Calculated properties

Ir$_{5}$Mn in No. 65; r²SCAN; density 20.05 g/cm³; energy above competing phases 22 meV/atom; cohesive energy 6.63 eV/atom; states at Fermi level 0.74 per eV per atom